Simulation summary

orthorhombic Nb<sub>5</sub>Rh [Cmmm, No. 65] | r2SCAN | bulk modulus B<sub>0</sub> 196 GPa
trigonal AsSb<sub>2</sub>Y<sub>3</sub> [P-3m1, No. 164] | r2SCAN+rVV10 | occupied As 4s band center relative to the Fermi level -10.65 eV | As 4p orbital occupancy per atom 4.0 | occupied As 4p band center relative to the Fermi level -2.58 eV